Calculated properties

[HSE06+BSE] AcHgO6I (P312): binding energy of the lowest Q = 0 exciton = 0.612 eV
[HSE06+BSE] PSF3 (Pmn21): binding energy of the lowest Q = 0 exciton = 2.550 eV, lowest bright exciton energy = 3.750 eV, index of refraction at 589 nm (excitons included) = 1.594
[HSE06+BSE] CaF2 (Pnnm): binding energy of the lowest Q = 0 exciton = 1.772 eV, index of refraction at 589 nm (excitons included) = 1.522 [experiment: CaF2 (Fm-3m): exciton binding energy 1 eV (single crystal, from exciton peak to conduction band bottom, spectra accuracy about 0.6 eV, X-ray emission/quantum yield spectra), refractive index 1.43 (typical value)]
[HSE06+BSE] AgBC4N4 (P-43m), at p = 3 GPa: binding energy of the lowest Q = 0 exciton = 1.794 eV, lowest bright exciton energy = 4.316 eV, index of refraction at 589 nm (excitons included) = 1.731